{"compound": "pyrite-type ruthenium(IV) sulfide", "method": "PBEsol", "conventional cell volume [Å³]": 173.7, "number of formula units Z": 4, "volume per atom [Å³]": 14.47}
{"compound": "cubic SrF2", "space_group": "Fm-3m", "method": "PBEsol", "unit cell volume [Å³]": 191.9, "number of atoms in the cell": 12}
{"compound": "germanium carbide (GeC)", "space_group": "P3m1", "method": "SevenNet-0 (machine-learned potential)", "cell volume V [Å³]": 243.7, "number of formula units Z": 10, "volume per atom [Å³]": 12.18}
{"compound": "MgInZr8Cu2", "space_group": "I4/mmm", "method": "PBEsol", "volume of the unit cell (24 atoms) [Å³]": 486.2}
{"compound": "ordered InP0.25As0.25Sb0.5", "space_group": "Pmm2", "method": "r²SCAN+D3(BJ)", "volume of the conventional unit cell (8 atoms) [Å³]": 243.9, "volume per atom [Å³]": 30.49}
{"compound": "BONH2", "space_group": "P2_1/c", "method": "r2SCAN", "unit cell volume [Å³]": 558.0, "number of formula units Z": 12, "volume per atom [Å³]": 9.300}
{"compound": "defect chalcopyrite cadmium indium selenide", "method": "r2SCAN", "unit cell volume [Å³]": 411.6, "number of formula units Z": 2}
{"compound": "AgLiH2F8", "space_group": "P-1", "method": "r²SCAN+rVV10", "conventional cell volume (Z = 1) [Å³]": 131.4}
{"compound": "barium digermanate (BaGe2O5)", "space_group": "Cmce", "method": "r²SCAN+rVV10", "conventional cell volume [Å³]": 775.0, "number of atoms in the cell": 64}
{"compound": "SnCdLi2Se2Te2", "space_group": "C2", "method": "r2SCAN", "unit cell volume (Z = 2) [Å³]": 469.7}
{"compound": "K2Na2SnO4", "space_group": "C2/m", "method": "PBEsol", "volume of the conventional unit cell (18 atoms) [Å³]": 286.1, "volume per atom [Å³]": 15.89}
{"compound": "AuK3I2", "space_group": "I4/mmm", "method": "rev-vdW-DF2", "volume of the conventional unit cell [Å³]": 503.0, "number of formula units Z": 2, "volume per atom [Å³]": 41.92}
{"compound": "NaTe", "space_group": "Pbam", "method": "HSE06", "unit cell volume [Å³]": 230.8, "number of atoms in the cell": 8}
{"compound": "digallium trisulfide (Ga2S3)", "space_group": "R-3c", "method": "PET-OMAD-S (machine-learned potential)", "cell volume (hexagonal axes) [Å³]": 539.8, "number of formula units Z": 6, "volume per atom [Å³]": 17.99}
{"compound": "ZnBa2Te2F2", "space_group": "P-4m2", "method": "r2SCAN", "unit cell volume (Z = 1) [Å³]": 187.8, "volume per atom [Å³]": 26.83}
{"compound": "RhTa", "space_group": "P2/m", "method": "r²SCAN+SOC", "cell volume [Å³]": 94.07, "number of formula units Z": 3}
{"compound": "MgHgBr2", "space_group": "R-3m", "method": "r²SCAN+rVV10", "volume of the unit cell (hexagonal axes) [Å³]": 383.2, "number of atoms in the cell": 12}
{"compound": "Li2GeSSe2", "space_group": "Cmc21", "method": "PET-OMAD-S (machine-learned potential)", "volume of the unit cell [Å³]": 533.6, "number of atoms in the cell": 24, "volume per atom [Å³]": 22.23}
{"compound": "AlScN2", "space_group": "P4/nmm", "method": "MACE-MPA-0+D3(BJ) (machine-learned potential)", "unit cell volume [Å³]": 79.84, "number of formula units Z": 2}
{"compound": "MoSi2C3", "space_group": "P3m1", "method": "PET-MAD-S 1.6 (machine-learned potential)", "volume of the unit cell [Å³]": 66.73, "number of formula units Z": 1}
{"compound": "ZnCuSTe", "space_group": "R3m", "method": "PBEsol", "cell volume V (hexagonal axes) [Å³]": 258.5, "number of atoms in the cell": 12, "volume per atom [Å³]": 21.54}
{"compound": "Fe2BiLi3O6", "space_group": "C2/m", "method": "PBE+U", "unit-cell volume [Å³]": 265.7, "number of formula units Z": 2}
{"compound": "Pb6AgBa", "space_group": "P4/mmm", "method": "PET-MAD-S 1.6 (machine-learned potential)", "cell volume V (8 atoms) [Å³]": 271.4}
{"compound": "AlCuNiTi", "space_group": "Imm2", "method": "BEEF-vdW", "volume of the conventional unit cell [Å³]": 106.7, "number of atoms in the cell": 8, "volume per atom [Å³]": 13.33}